Calculated properties

| compound | symmetry | functional | remark | total magnetic moment [μB/formula unit] |
|---|---|---|---|---|
| BaMnP | P4/nmm | PBEsol+SOC | other calculations of this phase find no net moment | 1.55 |